Task: estimate the HSE06 result for AgCdInS3 (space group C222_1).
Answer: net magnetic moment 0.00 μB/formula unit

Q: What does TM give for FeGa2Se4 (space group I-42m) (remark: other calculations of this phase find no net moment)?
A: The net magnetic moment is 4.00 μB/formula unit.

Task: estimate the r²SCAN+rVV10 result for Li5Sb4 (space group C2/m).
Answer: net magnetic moment 0.00 μB/formula unit

Q: What does r2SCAN give for CaRh6GeP3 (space group P-6m2)?
A: The net magnetic moment is 0.00 μB/formula unit.

Task: estimate the r2SCAN result for Hf5MnCo4 (space group P4/mmm).
Answer: net magnetic moment 3.21 μB/formula unit

Q: What does r2SCAN give for ScNiSn (space group F-43m)?
A: The net magnetic moment is 0.00 μB/formula unit.

Task: estimate the PBE result for BaSn3 (space group Pm-3m).
Answer: net magnetic moment 0.00 μB/formula unit

Q: What does PBEsol give for CaFeSb2O6 (space group R3) (remark: another spin order may be lower)?
A: The net magnetic moment is 4.0 μB/formula unit.